According to r2SCAN, LuTaO₄ (lutetium tantalate) (space group P2/c) has a volume of the conventional unit cell of 142.7 Å³ and a number of formula units Z of 2.